Calculated properties

At the r²SCAN+rVV10 level, NiGeTe4 [P2/m] shows a N(EF) of 0.58 per eV per atom. According to r2SCAN meta-GGA, YIn(AsO4)2 [I-4m2] has a D_calc of 5.28 g/cm^3, an energy relative to competing phases of 27 meV atom⁻¹ and a cohesive energy of 5.00 eV per atom. At the r²SCAN+SOC level, YWC2 [Pnma] (remark: The undoped crystal's own electrons and holes change the coefficient by 10 μV/K or more up to 10²¹ per cm³ at 300 K, up to 10²¹ at 600 K and up to 10²¹ at 900 K, and the second set's often at heavier doping and lower temperature too. Those values, of which some even have their sign reversed, hang on the overlap, and on giving electrons and holes the same relaxation time. r2SCAN can close a real gap. HSE06 gives these bands no gap) shows an intrinsic Seebeck coefficient at room temperature with DOS scattering of 9 μV K⁻¹. At the HSE06 hybrid DFT level, Ta3TiMo2Pt2 [I4mm] shows a volume of 16.3 Å^3/atom. According to HSE06 hybrid DFT, the Eu_{Zn} defect in MgZn2S3 [Imm2] has a (+1/0) thermodynamic transition level above the valence band edge of 0.92 eV and a (+1/0) thermodynamic transition level below the conduction band edge of 2.77 eV. According to HSE06 hybrid DFT, Ba4ZrV3O12 [C2] has a computed minimum direct band gap of 2.42 eV. According to r2SCAN meta-GGA, AgIrTeO6 [P-31c] has a Bader volume averaged over Ag sites of 17.1 Å3, a Bader volume averaged over Ir sites of 11.7 Å3, a Bader volume averaged over Te sites of 9.3 Å3 and a Bader volume averaged over O sites of 13.0 Å3. At the r²SCAN+rVV10 level, Tl3Sc(AsO4)4 [C2/m] shows a D_calc of 6.21 g/cm^3, an energy relative to competing phases of 34 meV atom⁻¹ and a cohesive energy of 4.34 eV per atom. At the HSE06 hybrid DFT level, Sr3B2Se6 [C2/c] shows a computed electronic band gap of 2.70 eV. According to HSE06 hybrid DFT, Sr2Cu2S3 [C2/m] has a computed electronic band gap of 1.85 eV. According to HSE06+SOC, holes in the valence band of S4I2O15 [P1] (remark: The holes are so heavy that they may hop rather than move in bands, which the calculation assumes) has a Seebeck coefficient (1e+18 cm⁻³ doping, 900 K) of 742 μV K⁻¹, a Seebeck coefficient (1e+19 cm⁻³ doping, 900 K) of 544 μV K⁻¹, a Seebeck coefficient (1e+20 cm⁻³ doping, 900 K) of 345 μV K⁻¹ and a Seebeck coefficient (1e+21 cm⁻³ doping, 900 K) of 143 μV K⁻¹. At the r²SCAN+rVV10 level, the LaScO3(100)–Fe(110) interface (remark: this method failed a lab check: a work of adhesion's change between two substrates) shows a work of separation of 1.80 J m-2, a work of adhesion (capped at twice the metal surface energy) of 1.80 J m-2 and a contact angle of 111 degrees. According to r²SCAN+rVV10, monoclinic TaS3 [P2_1/m] has a N(EF) of 0.099 per eV per atom. At the r²SCAN+D3(BJ) level, the Ga_{In} defect (site 2 of 6) in In6Se5S [P3m1] (1 in 18) shows a substitution energy E_sub of 0.05 eV. According to r2SCAN meta-GGA, ZrTiAsP [P-6m2] has an imaginary dielectric function ε2 (interband only) at 3 eV of 14 and an imaginary dielectric function ε2 (interband only) at 5 eV of 8.0. At the DFT-LDA level, Co2Mn3O8 [P6_3mc] (remark: not the ground state) shows a largest local spin magnetic moment μ_spin of 2.404 μB.